Calculated properties

According to PET-MAD-S 1.6 (machine-learned potential), InGaPAs (#156) has a volume of the conventional unit cell of 194.3 Å³ and a number of formula units Z of 2.

According to r2SCAN meta-GGA, Sr2Au15Sn2 (#166) has a cell volume (hexagonal axes) of 1174 Å³ and a number of atoms in the cell of 57.

According to PET-OMAD-S+D3(BJ) (machine-learned potential), SnInBiSe (#156) has a cell volume of 121.6 Å³ and a number of formula units Z of 1.

According to LAK, Y6LuScO2 (Fm-3m) has a unit cell volume (40 atoms) of 991.9 Å³ and a volume per atom of 24.80 Å³.

According to r2SCAN meta-GGA, TiRu5CoAl5 (I-4m2) has a volume of the unit cell (24 atoms) of 316.0 Å³.

According to r2SCAN meta-GGA, CaCd2As2 (#164) has a volume of the conventional unit cell of 121.0 Å³, a number of formula units Z of 1 and a volume per atom of 24.20 Å³.

According to DFT-LDA, LiO2Cl (#63) (remark: doubtful: it relaxed to a cell whose proportions differ from the given one's by over 8%) has a unit cell volume of 191.6 Å³, a number of formula units Z of 4 and a volume per atom of 11.97 Å³.

At the r2SCAN+U level, Sr3Co2RhO9 (#8) shows a unit-cell volume of 358.5 Å³ and a number of formula units Z of 2.

According to r2SCAN meta-GGA, In3GaAl2O9 (#8) has a cell volume V of 332.4 Å³ and a number of formula units Z of 2.

According to DFT-LDA, Na3As-type trisodium antimonide has a unit-cell volume of 219.1 Å³, a number of formula units Z of 2 and a volume per atom of 27.39 Å³.

According to DFT (PBE), Fe (Fm-3m) (remark: doubtful) has a unit cell volume (4 atoms) of 40.97 Å³.

At the r2SCAN meta-GGA level, Ta4CuC (#10) shows a unit cell volume of 1074 Å³, a number of atoms in the cell of 72 and a volume per atom of 14.92 Å³.

At the r2SCAN meta-GGA level, CaPd2Bi (#225) shows a unit cell volume of 325.4 Å³ and a number of formula units Z of 4.

According to DFT (PBE), ZrFe4Sb2 (#136) has a unit cell volume of 224.1 Å³ and a number of formula units Z of 2.

At the PET-MAD-S 1.6 (machine-learned potential) level, In3Ga2P3SbAs (#6) shows a unit cell volume of 514.3 Å³ and a number of formula units Z of 2.

According to r2SCAN meta-GGA, Ir6Sn3Ge2B2 (#189) has a volume of the conventional unit cell (13 atoms) of 206.4 Å³.

At the r2SCAN+rVV10 level, WC-type hafnium monosulfide (#187) shows a unit-cell volume (2 atoms) of 33.94 Å³ and a volume per atom of 16.97 Å³.

According to r2SCAN+rVV10, PtV2Te3 (#166) has a volume of the unit cell (hexagonal axes) of 821.9 Å³ and a number of atoms in the cell of 36.

At the DFT (PBEsol) level, ZrTiN (C2/m) shows a unit-cell volume (Z = 4) of 168.4 Å³.

According to r2SCAN meta-GGA, In9Sn4S17 (#55) has a cell volume V (Z = 2) of 1345 Å³.

At the PET-OMat-S (machine-learned potential) level, SnSi3C4 (#215) shows a conventional cell volume of 94.34 Å³, a number of atoms in the cell of 8 and a volume per atom of 11.79 Å³.

According to MACE-MPA-0 (machine-learned potential), TaV2C2 (R-3m) has a volume of the conventional unit cell (hexagonal axes, Z = 3) of 164.9 Å³ and a volume per atom of 10.99 Å³.

According to r2SCAN+D4, NbO(AsO4) (#85) has a volume of the conventional unit cell (14 atoms) of 173.5 Å³.

According to DFT-LDA, GaGeSbTe4 (I-4m2) has a unit-cell volume of 395.8 Å³ and a number of formula units Z of 2.

At the DFT (PBE) level, Zr2Cr2Ni2Si5 (#72) shows a cell volume of 609.4 Å³, a number of atoms in the cell of 44 and a volume per atom of 13.85 Å³.

At the HSE06+D3 level, Li2BaGeTe4 (#121) shows a unit cell volume (Z = 2) of 475.2 Å³.

At the r2SCAN+rVV10 level, Li2MgZrO4 (#44) shows a cell volume (16 atoms) of 157.1 Å³.

At the DFT-LDA level, boron nitride (BN) (#187) shows a unit cell volume of 34.00 Å³, a number of atoms in the cell of 4 and a volume per atom of 8.500 Å³.

At the AM05 level, Sc2V3Rh (#166) shows a conventional cell volume (hexagonal axes, 18 atoms) of 286.2 Å³ and a volume per atom of 15.90 Å³.

According to HSE12s+SOC, LaGaOSeS (#11) has a unit cell volume (20 atoms) of 386.0 Å³.

At the HSE06 hybrid DFT level, K2ZnSn (#63) shows a cell volume of 581.4 Å³, a number of formula units Z of 4 and a volume per atom of 36.34 Å³.

At the r2SCAN+U level, CuBe2AlO4 (#166) shows a volume of the unit cell (hexagonal axes, Z = 3) of 199.2 Å³ and a volume per atom of 8.300 Å³.